Calculated properties

| Crystal | Space group | Theory | Remark | Result |
|---|---|---|---|---|
| NaSrAs | P-62m | HSE06 + spin-orbit coupling | - | thermoelectric power of the undoped crystal at 900 K -673 μV/K |
| GeAsSe | No. 52 | r2SCAN + spin-orbit coupling | - | thermoelectric power of the undoped crystal at 900 K -658 μV/K |
| Ag2MgO4 | I41/a | r2SCAN + spin-orbit coupling | The undoped crystal's own electrons and holes change the coefficient by 10 μV/K or more up to 10¹⁸ per cm³ at 900 K, and the second set's often at heavier doping and lower temperature too. Those values hang on the gap, and on giving electrons and holes the same relaxation time. r2SCAN usually makes a gap too narrow; The holes are so heavy that they may hop rather than move in bands, which the calculation assumes | intrinsic Seebeck coefficient along the a axis at 900 K -447 μV/K; thermopower S (undoped, c direction, 900 K) -708 μV/K |
| Bi2Sn3Se6 | No. 166 | HSE06 + spin-orbit coupling | - | intrinsic Seebeck coefficient along the a axis at 300 K 73 μV/K; intrinsic Seebeck coefficient along the a axis at 600 K 82 μV/K; intrinsic Seebeck coefficient along the a axis at 900 K 63 μV/K |
| Zn2Sn2AsP3 | No. 5 | HSE06 + spin-orbit coupling | - | Seebeck coefficient α (undoped, direction of maximum σ, T = 900 K) -320 μV/K; thermopower S at 900 K (undoped, direction of second-highest electrical conductivity) -396 μV/K; Seebeck coefficient S of the undoped material at 900 K along the principal axis of lowest conductivity -465 μV/K |
| Al2AsP | P-4m2 | r2SCAN + spin-orbit coupling | - | thermoelectric power of the undoped crystal at 900 K -253 μV/K |
| Ba5Bi2O2 | No. 123 | r2SCAN + spin-orbit coupling | The undoped crystal's own electrons and holes change the coefficient by 10 μV/K or more up to 10¹⁸ per cm³ at 300 K, up to 10¹⁹ at 600 K and up to 10¹⁹ at 900 K, and the second set's often at heavier doping and lower temperature too. Those values hang on the gap, and on giving electrons and holes the same relaxation time. r2SCAN usually makes a gap too narrow. HSE06 gives these bands a gap of 0.16 eV | intrinsic Seebeck coefficient along the a axis at 300 K 142 μV/K; intrinsic Seebeck coefficient along the a axis at 600 K 124 μV/K; intrinsic Seebeck coefficient along the a axis at 900 K 108 μV/K; thermopower S (undoped, c direction, 300 K) -206 μV/K; thermopower S (undoped, c direction, 600 K) -151 μV/K; thermopower S (undoped, c direction, 900 K) -111 μV/K |
| Pt5PbSi | No. 123 | r2SCAN + spin-orbit coupling | The undoped crystal's own electrons and holes change the coefficient by 10 μV/K or more up to 10²¹ per cm³ at 300 K, up to 10²¹ at 600 K and up to 10²¹ at 900 K, and the second set's often at heavier doping and lower temperature too. Those values, of which some even have their sign reversed, hang on the overlap, and on giving electrons and holes the same relaxation time. HSE06 gives these bands no gap | intrinsic Seebeck coefficient along the a axis at 300 K 8 μV/K; intrinsic Seebeck coefficient along the a axis at 600 K 15 μV/K; intrinsic Seebeck coefficient along the a axis at 900 K 18 μV/K; thermopower S (undoped, c direction, 300 K) -20 μV/K; thermopower S (undoped, c direction, 600 K) -36 μV/K; thermopower S (undoped, c direction, 900 K) -48 μV/K |
| SnS (tin monosulfide) | No. 63 | r2SCAN + spin-orbit coupling | The undoped crystal's own electrons and holes change the coefficient by 10 μV/K or more up to 10¹⁹ per cm³ at 900 K, and the second set's often at heavier doping and lower temperature too. Those values hang on the gap, and on giving electrons and holes the same relaxation time. r2SCAN usually makes a gap too narrow. HSE06 gives these bands a gap of 1.31 eV | intrinsic Seebeck coefficient along the a axis at 600 K -725 μV/K; intrinsic Seebeck coefficient along the a axis at 900 K -506 μV/K; intrinsic S_bb(600 K) -302 μV/K; intrinsic S_bb(900 K) -198 μV/K; thermopower S (undoped, c direction, 600 K) -103 μV/K; thermopower S (undoped, c direction, 900 K) -61 μV/K |
| CaPtP | Pmc21 | r2SCAN + spin-orbit coupling | The undoped crystal's own electrons and holes change the coefficient by 10 μV/K or more up to 10²⁰ per cm³ at 300 K, up to 10²⁰ at 600 K and up to 10²¹ at 900 K, and the second set's often at heavier doping and lower temperature too. Those values, of which some even have their sign reversed, hang on the overlap, and on giving electrons and holes the same relaxation time. r2SCAN can close a real gap. HSE06 gives these bands no gap | thermopower S (undoped, c direction, 300 K) 28 μV/K; thermopower S (undoped, c direction, 600 K) 30 μV/K; thermopower S (undoped, c direction, 900 K) 19 μV/K |
| GaGeS | No. 166 | r2SCAN + spin-orbit coupling | The undoped crystal's own electrons and holes change the coefficient by 10 μV/K or more up to 10¹⁸ per cm³ at 600 K and up to 10¹⁹ at 900 K, and the second set's often at heavier doping and lower temperature too. Those values, of which some even have their sign reversed, hang on the gap, and on giving electrons and holes the same relaxation time. r2SCAN usually makes a gap too narrow. HSE06 gives these bands a gap of 0.67 eV | thermoelectric power of the undoped crystal at 300 K -88 μV/K; thermoelectric power of the undoped crystal at 600 K -70 μV/K; thermoelectric power of the undoped crystal at 900 K -54 μV/K |
| ZnIn2Se3S | P1 | r2SCAN + spin-orbit coupling | - | Seebeck coefficient α (undoped, direction of maximum σ, T = 900 K) -502 μV/K; thermopower S at 900 K (undoped, direction of second-highest electrical conductivity) -552 μV/K; Seebeck coefficient S of the undoped material at 900 K along the principal axis of lowest conductivity -656 μV/K |
| Ti3SnO7 | No. 11 | r2SCAN + spin-orbit coupling | - | thermoelectric power of the undoped crystal at 900 K 86 μV/K |
| Ba2BiO4 | No. 1 | r2SCAN + spin-orbit coupling | The undoped crystal's own electrons and holes change the coefficient by 10 μV/K or more up to 10¹⁹ per cm³ at 300 K, up to 10²⁰ at 600 K and up to 10²⁰ at 900 K, and the second set's often at heavier doping and lower temperature too. Those values, of which some even have their sign reversed, hang on the gap, and on giving electrons and holes the same relaxation time. r2SCAN usually makes a gap too narrow. HSE06 gives these bands a gap of 0.59 eV | thermoelectric power of the undoped crystal at 300 K -169 μV/K; thermoelectric power of the undoped crystal at 600 K -112 μV/K; thermoelectric power of the undoped crystal at 900 K -97 μV/K |
| CaLa2Ta2N6 | No. 139 | r2SCAN + spin-orbit coupling | The undoped crystal's own electrons and holes change the coefficient by 10 μV/K or more up to 10¹⁸ per cm³ at 300 K, up to 10¹⁹ at 600 K and up to 10²⁰ at 900 K, and the second set's often at heavier doping and lower temperature too. Those values, of which some even have their sign reversed, hang on the gap, and on giving electrons and holes the same relaxation time. r2SCAN usually makes a gap too narrow. HSE06 gives these bands a gap of 0.78 eV | thermoelectric power of the undoped crystal at 300 K -309 μV/K; thermoelectric power of the undoped crystal at 600 K -189 μV/K; thermoelectric power of the undoped crystal at 900 K -144 μV/K |
| Bi2GeTe4 | No. 166 | HSE06 + spin-orbit coupling | - | intrinsic Seebeck coefficient along the a axis at 300 K -29 μV/K; intrinsic Seebeck coefficient along the a axis at 600 K 23 μV/K; intrinsic Seebeck coefficient along the a axis at 900 K 28 μV/K; thermopower S (undoped, c direction, 300 K) 3 μV/K; thermopower S (undoped, c direction, 600 K) 307 μV/K; thermopower S (undoped, c direction, 900 K) 306 μV/K |
| TiS3 (titanium trisulfide) | No. 63 | r2SCAN + spin-orbit coupling | The undoped crystal's own electrons and holes change the coefficient by 10 μV/K or more up to 10¹⁹ per cm³ at 600 K and up to 10¹⁹ at 900 K, and the second set's often at heavier doping and lower temperature too. Those values hang on the gap, and on giving electrons and holes the same relaxation time. r2SCAN usually makes a gap too narrow. HSE06 gives these bands a gap of 1.00 eV | thermopower S (undoped, c direction, 300 K) -238 μV/K; thermopower S (undoped, c direction, 600 K) -146 μV/K; thermopower S (undoped, c direction, 900 K) -85 μV/K |
| LaTe2 | P4/nmm | r2SCAN + spin-orbit coupling | The undoped crystal's own electrons and holes change the coefficient by 10 μV/K or more up to 10²⁰ per cm³ at 300 K, up to 10²¹ at 600 K and up to 10²¹ at 900 K, and the second set's often at heavier doping and lower temperature too. Those values hang on the overlap, and on giving electrons and holes the same relaxation time. r2SCAN can close a real gap | thermoelectric power of the undoped crystal at 300 K 1 μV/K; thermoelectric power of the undoped crystal at 600 K 2 μV/K; thermoelectric power of the undoped crystal at 900 K 3 μV/K |
| Y2Se3 (yttrium(III) selenide) | No. 12 | HSE06 + spin-orbit coupling | - | thermoelectric power of the undoped crystal at 900 K -361 μV/K |
| NbBr4 (niobium tetrabromide) | No. 12 | HSE06 + spin-orbit coupling | - | thermoelectric power of the undoped crystal at 900 K -766 μV/K |
| HfZrSeS5 | Pm | HSE06 + spin-orbit coupling | - | Seebeck coefficient α (undoped, direction of maximum σ, T = 900 K) 26 μV/K; thermopower S at 900 K (undoped, direction of second-highest electrical conductivity) -996 μV/K; Seebeck coefficient S of the undoped material at 900 K along the principal axis of lowest conductivity 407 μV/K |
| BaAg2GeTe3S | No. 1 | r2SCAN + spin-orbit coupling | The undoped crystal's own electrons and holes change the coefficient by 10 μV/K or more up to 10¹⁹ per cm³ at 600 K and up to 10¹⁹ at 900 K, and the second set's often at heavier doping and lower temperature too. Those values, of which some even have their sign reversed, hang on the gap, and on giving electrons and holes the same relaxation time. r2SCAN usually makes a gap too narrow. HSE06 gives these bands a gap of 0.65 eV | Seebeck coefficient α (undoped, direction of maximum σ, T = 300 K) 36 μV/K; Seebeck coefficient α (undoped, direction of maximum σ, T = 600 K) 20 μV/K; Seebeck coefficient α (undoped, direction of maximum σ, T = 900 K) 9 μV/K; thermopower S at 300 K (undoped, direction of second-highest electrical conductivity) -42 μV/K; thermopower S at 600 K (undoped, direction of second-highest electrical conductivity) -21 μV/K; thermopower S at 900 K (undoped, direction of second-highest electrical conductivity) -23 μV/K |
| BaSrCu2Se2F2 | No. 99 | r2SCAN + spin-orbit coupling | - | intrinsic Seebeck coefficient along the a axis at 900 K -520 μV/K; thermopower S (undoped, c direction, 900 K) -1075 μV/K |
| wurtzite cadmium oxide | No. 186 | r2SCAN + spin-orbit coupling | The undoped crystal's own electrons and holes change the coefficient by 10 μV/K or more up to 10¹⁹ per cm³ at 300 K, up to 10²⁰ at 600 K and up to 10²⁰ at 900 K, and the second set's often at heavier doping and lower temperature too. Those values, of which some even have their sign reversed, hang on the gap, and on giving electrons and holes the same relaxation time. r2SCAN usually makes a gap too narrow. HSE06 gives these bands a gap of 1.10 eV | thermoelectric power of the undoped crystal at 300 K -231 μV/K; thermoelectric power of the undoped crystal at 600 K -133 μV/K; thermoelectric power of the undoped crystal at 900 K -108 μV/K |
| Ba2AlTe4 | No. 11 | r2SCAN + spin-orbit coupling | The undoped crystal's own electrons and holes change the coefficient by 10 μV/K or more up to 10²⁰ per cm³ at 300 K, up to 10²¹ at 600 K and up to 10²¹ at 900 K, and the second set's often at heavier doping and lower temperature too. Those values, of which some even have their sign reversed, hang on the overlap, and on giving electrons and holes the same relaxation time. r2SCAN can close a real gap. HSE06 gives these bands no gap | thermoelectric power of the undoped crystal at 300 K -12 μV/K; thermoelectric power of the undoped crystal at 600 K 0 μV/K; thermoelectric power of the undoped crystal at 900 K 0 μV/K |
| CdS (cadmium sulfide) | No. 160 | r2SCAN + spin-orbit coupling | - | thermoelectric power of the undoped crystal at 900 K -665 μV/K |
| Bi3InTe6 | No. 160 | r2SCAN + spin-orbit coupling | The undoped crystal's own electrons and holes change the coefficient by 10 μV/K or more up to 10¹⁹ per cm³ at 300 K, up to 10²⁰ at 600 K and up to 10²⁰ at 900 K, and the second set's often at heavier doping and lower temperature too. Those values, of which some even have their sign reversed, hang on the gap, and on giving electrons and holes the same relaxation time. r2SCAN usually makes a gap too narrow. HSE06 gives these bands a gap of 0.03 eV | thermoelectric power of the undoped crystal at 300 K -43 μV/K; thermoelectric power of the undoped crystal at 600 K -64 μV/K |
| BaLaCuTeSe2 | No. 63 | HSE06 + spin-orbit coupling | - | thermoelectric power of the undoped crystal at 900 K -225 μV/K |
| GaGeSe | R-3m | r2SCAN + spin-orbit coupling | The undoped crystal's own electrons and holes change the coefficient by 10 μV/K or more up to 10¹⁸ per cm³ at 900 K, and the second set's often at heavier doping and lower temperature too. Those values hang on the gap, and on giving electrons and holes the same relaxation time. r2SCAN usually makes a gap too narrow. HSE06 gives these bands a gap of 0.98 eV | intrinsic Seebeck coefficient along the a axis at 600 K -333 μV/K; intrinsic Seebeck coefficient along the a axis at 900 K -230 μV/K; thermopower S (undoped, c direction, 600 K) -164 μV/K; thermopower S (undoped, c direction, 900 K) -134 μV/K |
| Ag2HgSiSe2S2 | No. 5 | HSE06 + spin-orbit coupling | - | Seebeck coefficient α (undoped, direction of maximum σ, T = 900 K) -444 μV/K; thermopower S at 900 K (undoped, direction of second-highest electrical conductivity) -471 μV/K; Seebeck coefficient S of the undoped material at 900 K along the principal axis of lowest conductivity -613 μV/K |
| CdSnAsP | I212121 | r2SCAN + spin-orbit coupling | The undoped crystal's own electrons and holes change the coefficient by 10 μV/K or more up to 10¹⁸ per cm³ at 600 K and up to 10¹⁹ at 900 K, and the second set's often at heavier doping and lower temperature too. Those values, of which some even have their sign reversed, hang on the gap, and on giving electrons and holes the same relaxation time. r2SCAN usually makes a gap too narrow. HSE06 gives these bands a gap of 0.75 eV | intrinsic Seebeck coefficient along the a axis at 300 K -512 μV/K; intrinsic Seebeck coefficient along the a axis at 600 K -247 μV/K; intrinsic Seebeck coefficient along the a axis at 900 K -156 μV/K; intrinsic S_bb(300 K) -526 μV/K; intrinsic S_bb(600 K) -250 μV/K; intrinsic S_bb(900 K) -155 μV/K |
| Bi3InSn2Se8 | No. 12 | HSE06 + spin-orbit coupling | - | thermoelectric power of the undoped crystal at 300 K -129 μV/K; thermoelectric power of the undoped crystal at 600 K -100 μV/K; thermoelectric power of the undoped crystal at 900 K -83 μV/K |